Computed values

HSE06 gives monoclinic La2ScTiO6 [#14] a net magnetic moment per formula unit of 1.0 μB. r²SCAN predicts that orthorhombic Gd2LuNi3Pb3 [#38] has a net magnetic moment of 14.45 μB/formula unit. r²SCAN+rVV10 predicts that tetragonal HgBeTe2 [#122] has a magnetic moment per formula unit of 0.00 μB. r²SCAN predicts that rhombohedral CaTiAs2 [#166] has a magnetic moment of 0.00 μB/formula unit. r²SCAN gives hexagonal CaAuBi [#194] a net magnetic moment of 0.00 μB/formula unit. HSE06 predicts that cubic Mg6TiO8 [#212] has a net magnetic moment per formula unit of 0.00 μB. r²SCAN gives tetragonal Tm5InGa2 [#140] (remark: 4f moments left out) a magnetic moment of 0.00 μB per formula unit. LDA gives tetragonal Ta2VSi2 [#127] a magnetic moment of 0.00 μB/formula unit. PBEsol gives orthorhombic Co4Ni5Pt [#38] (remark: doubtful: it relaxed to a cell whose proportions differ from the given one's by over 8%; another spin order may be lower) a magnetic moment per formula unit of 10.35 μB. HSE06 gives orthorhombic Cs2MgSn [#63] a magnetic moment of 0.00 μB/formula unit. r²SCAN gives rhombohedral PbMo2S4 [#166] a magnetic moment of 0.00 μB/formula unit. r²SCAN predicts that triclinic La2Y68Hf3Mo11O144 [#2] has a total spin moment per formula unit of 0.00 μB. HSE06 gives Ba2CoCuN2 [Pmmm] a magnetic moment of 0.00 μB/formula unit. r²SCAN predicts that orthorhombic TlCuHfSe3 [#63] has a total magnetic moment per formula unit of 0.00 μB. PBEsol gives cubic CoBiO3 [#221] (remark: another spin order may be lower) a net magnetic moment of 1.60 μB per formula unit. LDA predicts that monoclinic HfTi2VO8 [#3] (remark: another spin order may be lower) has a total spin moment per formula unit of 0.94 μB. LDA predicts that tetragonal AgFeO2 [#122] has a total magnetic moment of 0.00 μB per formula unit. r²SCAN gives trigonal CdSi20As2 [#164] a net moment of 0.00 μB/formula unit. r²SCAN+rVV10 gives orthorhombic CdInBiTe [#65] a net moment per formula unit of 0.00 μB. r²SCAN+rVV10 gives rhombohedral W2TeS3 [#160] a magnetic moment of 0.00 μB per formula unit. r²SCAN+rVV10 predicts that Pt3Ge2Te [Pnma] has a magnetic moment of 0.00 μB/formula unit. r²SCAN+U predicts that Li4CoGeO6 [C2] has a magnetic moment of 1.00 μB/formula unit. r²SCAN+U predicts that orthorhombic Cr2Mo3O12 [Pbcn] has a magnetic moment of 0.00 μB/formula unit. vdW-DF-C09 gives CuZnSn2O6 [R3] (remark: another spin order may be lower) a net moment per formula unit of 1.0 μB.